Within r2SCAN, rhombohedral Sr2LaTaSe6 (space group R-3, no. 148) is found to have an average volume per atom of 30.1 Å3/atom. orthorhombic Nb2Pd8As (space group Immm, no. 71) was studied in r2SCAN, where its resistivity–mean free path product along the worst axis equals 48.6 ×10⁻¹⁶ Ω m². triclinic C7H15BF3N3O3S (space group P-1, no. 2) was studied in r2SCAN+rVV10, where its formation energy equals -0.51 eV/atom. Sc4Ir3Zn (space group R-3m) was studied in r2SCAN, where its interband contribution to ε_2 at 0.5 eV equals 52, its interband contribution to ε_2 at 0.75 eV equals 34, its interband contribution to ε_2 at 1 eV equals 53, its interband contribution to ε_2 at 1.25 eV equals 48, its interband contribution to ε_2 at 1.5 eV equals 31 and its interband contribution to ε_2 at 2 eV equals 13. Within r2SCAN, monoclinic FeCo3 (space group C2/m, no. 12) is found to have a C46 of 0.4 GPa. rhombohedral ScCm(BO3)2 (space group R-3, no. 148) was studied in r2SCAN, where its magnetic moment per Cm site equals 6.47 Bohr magnetons. hexagonal Ca5V3O12Cl (space group P63/m, no. 176) was studied in r2SCAN, where its absolute value of eQV_zz/h at the chlorine nucleus equals 1.02 MHz and its frequency of the uppermost Cl NQR line equals 0.508 MHz. Within HSE06 with r2SCAN's spin-orbit shift, a vertical CdI2/PtO2 heterostructure of monolayers is found to have a calculated bandgap of PtO2 of 3.43 eV and a calculated bandgap of CdI2 of 3.12 eV. monoclinic C6H20Cl2N4O4S (space group C2/c, no. 15) was studied in r2SCAN+rVV10, where its occupation n_2p per N atom equals 3.0, its occupied N 2p band centre relative to the VBM equals -5.21 eV, its occupation n_3p per S atom equals 1.2, its occupied S 3p band centre relative to the VBM equals -5.48 eV, its occupation n_3p per Cl atom equals 5.1 and its occupied Cl 3p band centre relative to the VBM equals -3.18 eV. Within PBEsol, fluorite-type germanium dioxide is found to have a D(E) averaged from about 0.2 eV below to about 0.2 eV above E_F of 0.105 states/eV per atom. Within r2SCAN, cubic CaRh3C (space group Pm-3m, no. 221) is found to have a magnetic transition temperature from mean-field theory (MFT) of 43 K, a Curie–Weiss temperature of 43 K and an energy span of the magnon dispersion of 250 meV. tetragonal Co2NiGaN (space group P4/mmm, no. 123) was studied in r2SCAN, where its on-site magnetic moment m_Co equals 0.99 Bohr magnetons, its on-site magnetic moment m_Ni equals 0.06 Bohr magnetons and its on-site magnetic moment m_N equals 0.11 Bohr magnetons.